Calculated properties

## bixbyite yttrium sesquioxide, Ca replacing Y, Wyckoff position 8a (0, 0, 0)
HSE06 results
remark: further charges may be stable
zero phonon line (electron capture at charge 0): 5.03 eV
relaxation energy (electron capture at charge 0): 1.25 eV
mean phonon energy (electron capture at charge 0): 47 meV
lower bound on the Huang Rhys factor (electron capture at charge 0): 26.3
classical barrier to nonradiative capture (electron capture at charge 0): 2.87 eV
emission peak if radiative (electron capture at charge 0): 3.78 eV

## Ta4Cr9 [R-3m, no. 166]
r2SCAN results
theoretical band gap: 0.00 eV